Co7Ga3 in C2/m was studied in r2SCAN, where its shear modulus equals 88.9 GPa, its Young's modulus equals 230 GPa, its Poisson ratio equals 0.29, its density equals 8.93 g/cm³, its hydrostatic bulk modulus equals 184 GPa and its universal anisotropy index equals 1.3.
Within r²SCAN+rVV10, CeMg2Si2-type BaPd<sub>2</sub>As<sub>2</sub> is found to have a shear modulus of 31 GPa and a Young's modulus of 80 GPa.